First-principles data

| formula | space group | functional | result |
|---|---|---|---|
| SrTaSO7 | P-1 | DFT-r2SCAN | cell volume V (Z = 8) 1062 Å³ |
| Ni$_{3}$RuSi$_{4}$ | Pm | DFT-PBEsol | unit cell volume (Z = 1) 97.75 Å³; volume per atom 12.22 Å³ |
| half-Heusler MgLiAs | - | r²SCAN+rVV10 | unit cell volume (12 atoms) 232.4 Å³ |
| Al$_{5}$N$_{2}$P$_{2}$Sb | R3m | DFT-HSE06 | unit-cell volume (hexagonal axes) 518.6 Å³; number of atoms in the cell 30 |